{"compound": "lanthanum molybdenum nitride (LaMoN3)", "space_group": "R3c", "system": "holes", "method": "r2SCAN+SOC", "remark": "The undoped crystal's own electrons and holes change the coefficient by 10 μV/K or more up to 10¹⁸ per cm³ at 900 K, and the second set's often at heavier doping and lower temperature too. Those values hang on the gap, and on giving electrons and holes the same relaxation time. r2SCAN usually makes a gap too narrow. HSE06 gives these bands a gap of 1.91 eV", "Seebeck coefficient at 300 K and a carrier concentration of 1e+18 cm⁻³ [uV/K]": 626, "Seebeck coefficient at 300 K and a carrier concentration of 1e+19 cm⁻³ [uV/K]": 429, "Seebeck coefficient at 300 K and a carrier concentration of 1e+20 cm⁻³ [uV/K]": 236, "Seebeck coefficient at 300 K and a carrier concentration of 1e+21 cm⁻³ [uV/K]": 87}
{"compound": "CdAlSbS", "space_group": "R3m", "system": "electrons", "method": "r2SCAN+SOC", "remark": "The undoped crystal's own electrons and holes change the coefficient by 10 μV/K or more up to 10¹⁸ per cm³ at 900 K, and the second set's often at heavier doping and lower temperature too. Those values hang on the gap, and on giving electrons and holes the same relaxation time. r2SCAN usually makes a gap too narrow. HSE06 gives these bands a gap of 0.83 eV", "Seebeck coefficient at 300 K and a carrier concentration of 1e+18 cm⁻³ [uV/K]": -272, "Seebeck coefficient at 300 K and a carrier concentration of 1e+19 cm⁻³ [uV/K]": -108, "Seebeck coefficient at 300 K and a carrier concentration of 1e+20 cm⁻³ [uV/K]": -31}
{"compound": "barium indium aluminum oxide (Ba2InAlO5)", "space_group": "P63/mmc", "system": "holes", "method": "r2SCAN+SOC", "Seebeck coefficient at 300 K and a carrier concentration of 1e+18 cm⁻³ [uV/K]": 718, "Seebeck coefficient at 300 K and a carrier concentration of 1e+19 cm⁻³ [uV/K]": 521, "Seebeck coefficient at 300 K and a carrier concentration of 1e+20 cm⁻³ [uV/K]": 330, "Seebeck coefficient at 300 K and a carrier concentration of 1e+21 cm⁻³ [uV/K]": 156}
{"compound": "SrGa2(P2O7)2", "space_group": "P-1", "system": "electron carriers", "method": "r2SCAN+SOC", "Seebeck coefficient at 300 K and a carrier concentration of 1e+18 cm⁻³ [uV/K]": -405, "Seebeck coefficient at 300 K and a carrier concentration of 1e+19 cm⁻³ [uV/K]": -214, "Seebeck coefficient at 300 K and a carrier concentration of 1e+20 cm⁻³ [uV/K]": -69}
{"compound": "strontium yttrium tantalum oxide (Sr2YTaO6)", "space_group": "P21/c", "system": "electron carriers", "method": "HSE06+SOC", "Seebeck coefficient at 300 K and a carrier concentration of 1e+18 cm⁻³ [uV/K]": -472, "Seebeck coefficient at 300 K and a carrier concentration of 1e+19 cm⁻³ [uV/K]": -280, "Seebeck coefficient at 300 K and a carrier concentration of 1e+20 cm⁻³ [uV/K]": -132, "Seebeck coefficient at 300 K and a carrier concentration of 1e+21 cm⁻³ [uV/K]": -78}
{"compound": "SrZn(CN2)2", "space_group": "Cmcm", "system": "electrons", "method": "r2SCAN+SOC", "Seebeck coefficient at 300 K and a carrier concentration of 1e+18 cm⁻³ [uV/K]": -523, "Seebeck coefficient at 300 K and a carrier concentration of 1e+19 cm⁻³ [uV/K]": -326, "Seebeck coefficient at 300 K and a carrier concentration of 1e+20 cm⁻³ [uV/K]": -138, "Seebeck coefficient at 300 K and a carrier concentration of 1e+21 cm⁻³ [uV/K]": -32}
{"compound": "paraelectric BaAl2O4", "system": "holes", "method": "HSE06+SOC", "Seebeck coefficient at 300 K and a carrier concentration of 1e+18 cm⁻³ [uV/K]": 782, "Seebeck coefficient at 300 K and a carrier concentration of 1e+19 cm⁻³ [uV/K]": 584, "Seebeck coefficient at 300 K and a carrier concentration of 1e+20 cm⁻³ [uV/K]": 386, "Seebeck coefficient at 300 K and a carrier concentration of 1e+21 cm⁻³ [uV/K]": 189}
{"compound": "yttrium silver oxide (Y3AgO6)", "space_group": "P-1", "system": "electron carriers", "method": "HSE06+SOC", "Seebeck coefficient at 300 K and a carrier concentration of 1e+18 cm⁻³ [uV/K]": -594, "Seebeck coefficient at 300 K and a carrier concentration of 1e+19 cm⁻³ [uV/K]": -396, "Seebeck coefficient at 300 K and a carrier concentration of 1e+20 cm⁻³ [uV/K]": -208, "Seebeck coefficient at 300 K and a carrier concentration of 1e+21 cm⁻³ [uV/K]": -69}
{"compound": "pilsenite (Bi4Te3)", "space_group": "R-3m", "system": "holes", "method": "r2SCAN+SOC", "remark": "The undoped crystal's own electrons and holes change the coefficient by 10 μV/K or more up to 10¹⁹ per cm³ at 300 K, up to 10²⁰ at 600 K and up to 10²⁰ at 900 K, and the second set's often at heavier doping and lower temperature too. Those values, of which some even have their sign reversed, hang on the overlap, and on giving electrons and holes the same relaxation time. r2SCAN can close a real gap", "Seebeck coefficient at 300 K and a carrier concentration of 1e+18 cm⁻³ [uV/K]": -90, "Seebeck coefficient at 300 K and a carrier concentration of 1e+19 cm⁻³ [uV/K]": -65, "Seebeck coefficient at 300 K and a carrier concentration of 1e+20 cm⁻³ [uV/K]": 112}
{"compound": "spinel ZnIn2O4", "space_group": "Fd-3m", "system": "holes", "method": "r2SCAN+SOC", "remark": "The holes are so heavy that they may hop rather than move in bands, which the calculation assumes", "Seebeck coefficient at 300 K and a carrier concentration of 1e+18 cm⁻³ [uV/K]": 863, "Seebeck coefficient at 300 K and a carrier concentration of 1e+19 cm⁻³ [uV/K]": 664, "Seebeck coefficient at 300 K and a carrier concentration of 1e+20 cm⁻³ [uV/K]": 466, "Seebeck coefficient at 300 K and a carrier concentration of 1e+21 cm⁻³ [uV/K]": 265}
{"compound": "potassium tin arsenide (KSnAs)", "space_group": "P63mc", "system": "electron carriers", "method": "HSE06+SOC", "Seebeck coefficient at 300 K and a carrier concentration of 1e+18 cm⁻³ [uV/K]": -220, "Seebeck coefficient at 300 K and a carrier concentration of 1e+19 cm⁻³ [uV/K]": -89, "Seebeck coefficient at 300 K and a carrier concentration of 1e+20 cm⁻³ [uV/K]": -102, "Seebeck coefficient at 300 K and a carrier concentration of 1e+21 cm⁻³ [uV/K]": -38}
{"compound": "lead zirconium sulfide (PbZrS3)", "space_group": "Pnma", "system": "electron carriers", "method": "HSE06+SOC", "Seebeck coefficient at 300 K and a carrier concentration of 1e+18 cm⁻³ [uV/K]": -617, "Seebeck coefficient at 300 K and a carrier concentration of 1e+19 cm⁻³ [uV/K]": -419, "Seebeck coefficient at 300 K and a carrier concentration of 1e+20 cm⁻³ [uV/K]": -226, "Seebeck coefficient at 300 K and a carrier concentration of 1e+21 cm⁻³ [uV/K]": -62}